Within PET-MAD-S 1.6 (machine-learned potential), tetragonal NaAlGa in P4/nmm is found to have a volume of the conventional unit cell (6 atoms) of 128.1 Å³.
Within r²SCAN, tetragonal Pb₂CuNb₃O₁₀ in I4₁/amd is found to have a volume of the conventional unit cell (128 atoms) of 1751 Å³.
Within r²SCAN, Hf4NiSn in P4/mcc is found to have a volume of the conventional unit cell of 241.6 Å³ and a number of atoms in the cell of 12.
Ti2NbCd2N2 in R3m was studied in r²SCAN, where its volume of the conventional unit cell (hexagonal axes, Z = 3) equals 292.9 Å³.
Within SOGGA11, tetragonal SrTa₂Si₂C in P4/mmm is found to have a volume of the conventional unit cell of 111.4 Å³ and a number of atoms in the cell of 6.
orthorhombic Fe₇NiB₄ in Amm2 was studied in PET-OMat-S (machine-learned potential), where its volume of the conventional unit cell (24 atoms) equals 216.2 Å³.
Within r2SCAN+rVV10, Li3PrPm2Te6 in C2/m is found to have a volume of the conventional unit cell (Z = 2) of 720.5 Å³ and a volume per atom of 30.02 Å³.
orthorhombic BaSrRu₂O₆ in Amm2 was studied in GGA-PBE, where its volume of the conventional unit cell (20 atoms) equals 259.7 Å³.